At the crystal optics for second-harmonic generation (r2SCAN's bands, shifted to HSE06's gap) level, TlVO2(SeO3) [Pna21, No. 33] (wavelength: 1064) shows a birefringence at 1064 nm of 0.064 and a shortest phase-matched harmonic of 604 nm.
At the crystal optics for second-harmonic generation (r2SCAN's bands, shifted to HSE06's gap) level, Rb2K(TeO3)F [Cm, No. 8] (wavelength: 1064) shows a birefringence at 1064 nm of 0.039 and a shortest phase-matched harmonic of 380 nm.
At the crystal optics for second-harmonic generation (r2SCAN+rVV10's bands, shifted to HSE06's gap) level, Li3BeTeCl3 [R3m, No. 160] (wavelength: 1064) shows a birefringence at 1064 nm of 0.065 and a shortest phase-matched harmonic of 433 nm.